Calculated properties

[r²SCAN+rVV10] KSnS [P-3m1]: net moment = 0.00 μB/formula unit
[r²SCAN] Y3Zn3Ge [Imm2]: magnetic moment = 0.00 μB/formula unit
[r²SCAN] Cr4Hf2Ge3C3 [No. 15]: magnetic moment per formula unit = 0.00 μB
[DFT-LDA] Ni2Cd2MgO5 [No. 8] (remark: another spin order may be lower): magnetic moment per formula unit = 1.45 μB